With r2SCAN+SOC, we obtain for conduction-band electrons in orthorhombic AgAlO2 a thermopower at 600 K for a doping level of 1e+18 cm⁻³ of -463 uV/K, a thermopower at 600 K for a doping level of 1e+19 cm⁻³ of -269 uV/K and a thermopower at 600 K for a doping level of 1e+20 cm⁻³ of -104 uV/K.
With r2SCAN+SOC, we obtain for positive charge carriers (holes) in Zn2Ta2O7 (space group C2/c) a thermopower at 600 K for a doping level of 1e+18 cm⁻³ of 783 uV/K, a thermopower at 600 K for a doping level of 1e+19 cm⁻³ of 585 uV/K, a thermopower at 600 K for a doping level of 1e+20 cm⁻³ of 387 uV/K and a thermopower at 600 K for a doping level of 1e+21 cm⁻³ of 198 uV/K.
Calculations on positive charge carriers (holes) in Lu3BC3 (space group Cmcm) with r2SCAN+SOC (remark: The undoped crystal's own electrons and holes change the coefficient by 10 μV/K or more up to 10²¹ per cm³ at 300 K, up to 10²¹ at 600 K and up to 10²¹ at 900 K, and the second set's often at heavier doping and lower temperature too. Those values, of which some even have their sign reversed, hang on the overlap, and on giving electrons and holes the same relaxation time. r2SCAN can close a real gap) yield a thermopower at 600 K for a doping level of 1e+18 cm⁻³ of -6 uV/K, a thermopower at 600 K for a doping level of 1e+19 cm⁻³ of -6 uV/K and a thermopower at 600 K for a doping level of 1e+21 cm⁻³ of 3 uV/K.
With r2SCAN+SOC, we obtain for positive charge carriers (holes) in Cu2HfSeS2 (space group C2/m) (remark: The undoped crystal's own electrons and holes change the coefficient by 10 μV/K or more up to 10¹⁹ per cm³ at 900 K, and the second set's often at heavier doping and lower temperature too. Those values hang on the gap, and on giving electrons and holes the same relaxation time. r2SCAN usually makes a gap too narrow) a thermopower at 600 K for a doping level of 1e+18 cm⁻³ of 649 uV/K, a thermopower at 600 K for a doping level of 1e+19 cm⁻³ of 453 uV/K, a thermopower at 600 K for a doping level of 1e+20 cm⁻³ of 271 uV/K and a thermopower at 600 K for a doping level of 1e+21 cm⁻³ of 135 uV/K.
With r2SCAN+SOC, we obtain for positive charge carriers (holes) in C14H24Ag2F4O4S4 (space group P-1) a thermopower at 600 K for a doping level of 1e+18 cm⁻³ of 711 uV/K, a thermopower at 600 K for a doping level of 1e+19 cm⁻³ of 513 uV/K, a thermopower at 600 K for a doping level of 1e+20 cm⁻³ of 314 uV/K and a thermopower at 600 K for a doping level of 1e+21 cm⁻³ of 115 uV/K.
With r2SCAN+SOC, we obtain for conduction-band electrons in Ba2AlTaO6 (space group Fm-3m) a thermopower at 600 K for a doping level of 1e+18 cm⁻³ of -710 uV/K, a thermopower at 600 K for a doping level of 1e+19 cm⁻³ of -512 uV/K, a thermopower at 600 K for a doping level of 1e+20 cm⁻³ of -318 uV/K and a thermopower at 600 K for a doping level of 1e+21 cm⁻³ of -152 uV/K.
Calculations on electrons in RbBO2 (space group R-3c) with r2SCAN+SOC yield a thermopower at 600 K for a doping level of 1e+18 cm⁻³ of -506 uV/K, a thermopower at 600 K for a doping level of 1e+19 cm⁻³ of -310 uV/K and a thermopower at 600 K for a doping level of 1e+20 cm⁻³ of -133 uV/K.
With r2SCAN+SOC, we obtain for conduction-band electrons in Ba3La4O9 (space group R3) a thermopower at 600 K for a doping level of 1e+18 cm⁻³ of -532 uV/K, a thermopower at 600 K for a doping level of 1e+19 cm⁻³ of -336 uV/K, a thermopower at 600 K for a doping level of 1e+20 cm⁻³ of -153 uV/K and a thermopower at 600 K for a doping level of 1e+21 cm⁻³ of -12 uV/K.